Within optB88-vdW, Ga4P3N (#215) is found to have a unit cell volume of 148.0 Å³ and a number of atoms in the cell of 8.
Within SevenNet-l3i5 (machine-learned potential), In2Si2O7 (#12) is found to have a unit cell volume (Z = 2) of 273.1 Å³.
In4Sn4BiSb3 (#6) was studied in DFT-PBEsol, where its unit cell volume equals 345.4 Å³, its number of atoms in the cell equals 12 and its volume per atom equals 28.78 Å³.
Tm3N2 (P-3m1) was studied in r2SCAN+D4, where its unit cell volume (Z = 1) equals 84.45 Å³ and its volume per atom equals 16.89 Å³.